Calculated properties

## ordered Cs0.5K0.5BeBr3 in Cm
HSE06 results
mean distance from Cs to its 8 nearest neighbours: 3.750 Å
mean distance from K to its 8 nearest neighbours: 3.661 Å